DFT results

DFT-r2SCAN run on Fe5Pd [P4/nmm] (remark: the magnetic order is undecided) finished: largest atomic moment = 3.16 μB, magnetisation = 0.00 T, size of the spin polarisation at Fermi level = 0.00 %, lead of parallel spins over the best other order = -2 meV per magnetic atom